DFT results

## CuYBaSe3 (#11)
r2SCAN+rVV10 shifted to the HSE06 gap results
calculated blueshift of the absorption onset from the bandgap: 0.84 eV
threshold energy for direct absorption of 10 per micrometer: 3.25 eV
direct contribution to the absorption coefficient at 589 nm: 0.41 per μm
η_max of an ideal 0.5 μm thick solar cell (direct transitions only): 11.4 %

## RhTl2K3O6 (#12)
r2SCAN shifted to the HSE06 gap results
calculated blueshift of the absorption onset from the bandgap: 0.44 eV
threshold energy for direct absorption of 10 per micrometer: 2.66 eV
direct contribution to the absorption coefficient at 589 nm: 0.11 per μm
η_max of an ideal 0.5 μm thick solar cell (direct transitions only): 14.1 %

## C14H18Br2N2S2 (P-1)
r2SCAN+rVV10 shifted to the HSE06 gap results
calculated blueshift of the absorption onset from the bandgap: 0.10 eV
threshold energy for direct absorption of 10 per micrometer: 3.09 eV
direct contribution to the absorption coefficient at 589 nm: 0.00 per μm
η_max of an ideal 0.5 μm thick solar cell (direct transitions only): 2.6 %

## RhCdSr2O6 (#14)
r2SCAN shifted to the HSE06 gap results
calculated blueshift of the absorption onset from the bandgap: 0.04 eV
threshold energy for direct absorption of 10 per micrometer: 1.71 eV
direct contribution to the absorption coefficient at 589 nm: 41 per μm
η_max of an ideal 0.5 μm thick solar cell (direct transitions only): 29.5 %

## PuAgBr5 (#15)
r2SCAN+rVV10 shifted to the HSE06 gap results
calculated blueshift of the absorption onset from the bandgap: 0.03 eV
threshold energy for direct absorption of 10 per micrometer: 1.75 eV
direct contribution to the absorption coefficient at 589 nm: 6.4 per μm
η_max of an ideal 0.5 μm thick solar cell (direct transitions only): 31.8 %

## Cd5AgCl12 (#12)
r2SCAN+rVV10 shifted to the HSE06 gap results
calculated blueshift of the absorption onset from the bandgap: 0.02 eV
threshold energy for direct absorption of 10 per micrometer: 3.28 eV
direct contribution to the absorption coefficient at 589 nm: 0.20 per μm
η_max of an ideal 0.5 μm thick solar cell (direct transitions only): 18.1 %

## SnRaK2Po4 (#121)
r2SCAN shifted to the HSE06 gap with spin–orbit coupling results
calculated blueshift of the absorption onset from the bandgap: 0.29 eV
threshold energy for direct absorption of 10 per micrometer: 1.64 eV
direct contribution to the absorption coefficient at 589 nm: 22 per μm
η_max of an ideal 0.5 μm thick solar cell (direct transitions only): 21.0 %

## WCaN3 (#12)
r2SCAN shifted to the HSE06 gap results
calculated blueshift of the absorption onset from the bandgap: 0.10 eV
threshold energy for direct absorption of 10 per micrometer: 2.58 eV
direct contribution to the absorption coefficient at 589 nm: 0.00 per μm
η_max of an ideal 0.5 μm thick solar cell (direct transitions only): 12.8 %